Calculated properties

compound	symmetry	system	functional	remark	result
hexagonal WVC2	#187	-	PBEsol	-	Drude plasma energy ħω_p along the c axis 7.589 eV; (ρλ)_avg over directions 8.264 10⁻¹⁶ Ω m²; in-plane ρ0 × λ (⊥ c) 14.11 10⁻¹⁶ Ω m²; product of resistivity and electron mean free path along the c direction 4.520 10⁻¹⁶ Ω m²; νH 0.342; longitudinal wave velocity of the polycrystalline aggregate 6.661 km s⁻¹
beta-elemental tin	-	under biaxial strain of +4.5% in the (001) plane	PBE	-	Drude plasma energy ħω_p along the c axis 8.245 eV; (ρλ)_avg over directions 8.217 10⁻¹⁶ Ω m²; in-plane ρ0 × λ (⊥ c) 7.717 10⁻¹⁶ Ω m²; product of resistivity and electron mean free path along the c direction 9.440 10⁻¹⁶ Ω m²
tetragonal TaWSi4	#123	-	r2SCAN	doubtful	Drude plasma energy ħω_p along the c axis 2.308 eV